DFT results

Ca2ZnIn3 (space group #8); r2SCAN; cell volume V 305.4 Å³; number of formula units Z 2
CaSc4Pd5 (space group #123); r²SCAN+D3(BJ)-ATM; volume of the conventional unit cell 184.3 Å³; number of atoms in the cell 10